## Au3YLa in Cmcm
r²SCAN results
E above hull: 1 meV/atom
atomisation energy per atom: 4.58 eV/atom
Fermi-level density of states: 0.79 per eV per atom
bare electronic specific heat coefficient γ: 9.30 mJ/(mol K²)
crystallographic density Dx: 11.17 g cm⁻³
energy of formation including the spin-orbit interaction: -0.944 eV/atom

## VTaSi in P-62m
r²SCAN results
E above hull: 58 meV/atom
atomisation energy per atom: 6.39 eV/atom
Fermi-level density of states: 0.24 per eV per atom
bare electronic specific heat coefficient γ: 1.74 mJ/(mol K²)
crystallographic density Dx: 9.81 g cm⁻³
energy of formation including the spin-orbit interaction: -0.623 eV/atom

## AgPd3Sc4 in P4/mmm
r²SCAN results
E above hull: 8 meV/atom
atomisation energy per atom: 4.65 eV/atom
Fermi-level density of states: 0.66 per eV per atom
bare electronic specific heat coefficient γ: 12.40 mJ/(mol K²)
crystallographic density Dx: 6.87 g cm⁻³

## InTiSc2 in Ama2
r²SCAN results
E above hull: 55 meV/atom
atomisation energy per atom: 4.09 eV/atom
Fermi-level density of states: 0.72 per eV per atom
bare electronic specific heat coefficient γ: 6.80 mJ/(mol K²)
crystallographic density Dx: 4.86 g cm⁻³

## Sc5ZrNi6 in Cmmm
r²SCAN results
E above hull: 16 meV/atom
atomisation energy per atom: 4.93 eV/atom
Fermi-level density of states: 0.68 per eV per atom
bare electronic specific heat coefficient γ: 19.3 mJ/(mol K²)
crystallographic density Dx: 5.87 g cm⁻³

## AgPd2NiSc4 in R-3m
r²SCAN results
E above hull: 15 meV/atom
atomisation energy per atom: 4.60 eV/atom
Fermi-level density of states: 0.66 per eV per atom
bare electronic specific heat coefficient γ: 12.40 mJ/(mol K²)
crystallographic density Dx: 6.51 g cm⁻³

## Ni3Nb2Ge in P6_3/mmc
r²SCAN results
E above hull: 26 meV/atom
atomisation energy per atom: 5.50 eV/atom
Fermi-level density of states: 0.52 per eV per atom
bare electronic specific heat coefficient γ: 7.32 mJ/(mol K²)
crystallographic density Dx: 9.04 g cm⁻³

## Sc2Ni15Ir2 in R-3m
r²SCAN results
E above hull: 80 meV/atom
atomisation energy per atom: 5.00 eV/atom
Fermi-level density of states: 0.98 per eV per atom
bare electronic specific heat coefficient γ: 43.7 mJ/(mol K²)
crystallographic density Dx: 9.71 g cm⁻³
energy of formation including the spin-orbit interaction: -0.158 eV/atom

## Cu2ZnAlSe4 in I-42m
r²SCAN results
E above hull: 13 meV/atom
atomisation energy per atom: 3.50 eV/atom
Fermi-level density of states: 0.66 per eV per atom
bare electronic specific heat coefficient γ: 12.56 mJ/(mol K²)
crystallographic density Dx: 5.15 g cm⁻³

## IrMg3 in Pnma
r²SCAN results
E above hull: 24 meV/atom
atomisation energy per atom: 3.39 eV/atom
Fermi-level density of states: 0.32 per eV per atom
bare electronic specific heat coefficient γ: 3.00 mJ/(mol K²)
crystallographic density Dx: 5.83 g cm⁻³
energy of formation including the spin-orbit interaction: -0.309 eV/atom

## Y2CaAs2 in P4/mbm
r²SCAN results
E above hull: 113 meV/atom
atomisation energy per atom: 4.55 eV/atom
Fermi-level density of states: 0.17 per eV per atom
bare electronic specific heat coefficient γ: 2.00 mJ/(mol K²)
crystallographic density Dx: 4.98 g cm⁻³

## NiLa2CaBa in P4/mmm
r²SCAN results
E above hull: 90 meV/atom
atomisation energy per atom: 3.36 eV/atom
Fermi-level density of states: 0.81 per eV per atom
bare electronic specific heat coefficient γ: 9.60 mJ/(mol K²)
crystallographic density Dx: 4.55 g cm⁻³